With r2SCAN, we obtain for InNiZr in P-62m an elastic constant (C11) of 220 GPa, an elastic constant (C12) of 89.3 GPa, an elastic constant (C13) of 105 GPa, an elastic constant (C33) of 187 GPa and an elastic constant (C44) of 96.8 GPa. With r2SCAN, we obtain for La3N3O2Si in Fmm2 an elastic constant (C11) of 227 GPa, an elastic constant (C12) of 111 GPa, an elastic constant (C13) of 86.8 GPa, an elastic constant (C22) of 253 GPa, an elastic constant (C23) of 101 GPa and an elastic constant (C33) of 225 GPa. Calculations on Ba3CuO9Ru2 in P21/m with r2SCAN yield an elastic constant (C11) of 220 GPa, an elastic constant (C12) of 74.1 GPa, an elastic constant (C13) of 78.1 GPa, an elastic constant (C22) of 210 GPa, an elastic constant (C23) of 56.4 GPa and an elastic constant (C33) of 155 GPa. With r2SCAN, we obtain for Au6CrMg in P4/mmm an elastic constant (C11) of 157 GPa, an elastic constant (C12) of 121 GPa, an elastic constant (C13) of 119 GPa, an elastic constant (C33) of 156 GPa, an elastic constant (C44) of 33.0 GPa and an elastic constant (C66) of 35.9 GPa.